compound & symmetry & method & result \\
\hline
orthorhombic TlInSiS$_4$ & #62 & r²SCAN+rVV10 & average Bader charge of Tl 0.69 e; average Bader charge of In 1.31 e; average Bader charge of Si 2.68 e; average Bader charge of S -1.17 e \\
rhombohedral Li$_2$PdTeO$_6$ & #146 & r2SCAN & average Bader charge of Li 0.91 e; average Bader charge of Pd 1.50 e; average Bader charge of Te 3.36 e; average Bader charge of O -1.12 e \\
hexagonal Hf$_9$W$_4$Se & #194 & r2SCAN & average Bader charge of Hf 0.87 e; average Bader charge of W -1.54 e; average Bader charge of Se -1.68 e \\
tetragonal CaLa$_2$MgNi & #123 & r2SCAN & average Bader charge of Ca 0.90 e; average Bader charge of La 0.56 e; average Bader charge of Mg 0.69 e; average Bader charge of Ni -2.58 e \\